{"formula": "Rb2Ga2Sb2O7", "sg": "P-3m1, no. 164", "xc": "r2SCAN", "theoretical smallest direct gap [eV]": 3.94, "theoretical SOC-corrected band gap [eV]": 3.83}
{"formula": "Tl4YCl7", "sg": "C2/m, no. 12", "xc": "r2SCAN+rVV10", "mean Bader charge on thallium atoms [e]": 0.74, "mean Bader charge on yttrium atoms [e]": 2.17, "mean Bader charge on chlorine atoms [e]": -0.73}
{"formula": "Al4Sb3As", "sg": "P-43m", "xc": "r2SCAN+rVV10", "volume [A^3/atom]": 27.5}
{"formula": "AuScSnS3", "sg": "Cmcm", "xc": "r2SCAN shifted to the HSE06 gap", "refractive index for 589 nm light polarised parallel to the a-axis": 4.38, "index of refraction along b at a wavelength of 589 nm": 5.39, "refractive index n in the crystallographic c direction at λ = 589 nm": 3.89}